MnCr2O6 [P42/mnm] was studied in r2SCAN+U, where its bulk modulus K equals 245 GPa.

Cs2AcPu2O7 [P1] was studied in r2SCAN, where its effective mass of electrons along the crystallographic a axis equals 5.1 mₑ.

RaLa2ZnTe5 [I4/mcm] (temperature: 300) was studied in r2SCAN, where its phonon thermal conductivity κph in the direction where it is highest, from the Boltzmann equation with r2SCAN at 300 K equals 0.57 W/(m·K), its isotopically pure average lattice thermal conductivity at 300 K (r2SCAN, BTE) equals 0.55 W/(m·K), its 4-phonon to total scattering rate ratio for heat-carrying modes (phonon BTE, r2SCAN, 300 K) equals 12.7 %, its Λ50 at 300 K (phonon BTE, r2SCAN) equals 11.1 nm, its lattice contribution to the thermal conductivity along a at 300 K (Boltzmann transport, r2SCAN functional) equals 0.57 W/(m·K) and its lattice thermal conductivity along the b axis at 300 K (BTE, r2SCAN) equals 0.57 W/(m·K).

Within r2SCAN, PdPtS2 [Pmna] is found to have a hole mass parallel to the c-axis of 0.63 mₑ, a b-axis hole mass mh,b of 0.98 mₑ and a mh* (∥ a) of 2.2 mₑ.

Electrons in the conduction band of orthorhombic CaCl2 [Pnnm] was studied in r2SCAN + SOC, where its maximum PF/τ at 300 K equals 10 ×10¹⁰ W/(m K² s), its maximum PF/τ at 600 K equals 33 ×10¹⁰ W/(m K² s) and its maximum PF/τ at 900 K equals 56 ×10¹⁰ W/(m K² s).

Hf2ZrInN [P4/mmm] was studied in r2SCAN, where its unscreened Drude ħω_p equals 2.10 eV, its lowest bare plasma energy over all polarisations equals 2.02 eV, its lowest plasmon energy ħω_pl equals 16.61 eV, its solar-weighted absorptance of an optically thick sample equals 47 %, its T_vis of a 10 nm film equals 22 % and its bandwidth of hyperbolic dispersion equals 0.00 eV.

Within r2SCAN, Rb3VO3S [P21/m] is found to have an energy above the convex hull of 0.0 meV/atom, an atomization energy per atom of 4.46 eV/atom and a calculated density of 3.51 g/cm^3.

HfZrAu2Ga2 [P-6m2] was studied in r2SCAN, where its mean Bader charge on hafnium atoms equals 1.81 e, its mean Bader charge on zirconium atoms equals 1.56 e, its mean Bader charge on gold atoms equals -1.53 e and its mean Bader charge on gallium atoms equals -0.16 e.